First-principles data

compound	space group	method	result
Li14Al2Si3	R-3m	PBE	unit cell volume (hexagonal axes, Z = 3) 868.1 Å³
MgSrTe2	R-3m, No. 166	r2SCAN+rVV10	unit cell volume (hexagonal axes, 12 atoms) 375.0 Å³; volume per atom 31.25 Å³
NbWMo2S8	P-6m2	rVV10	unit cell volume (Z = 1) 226.8 Å³
Ag4SnBi	F-43m	WC	unit cell volume (Z = 4) 497.9 Å³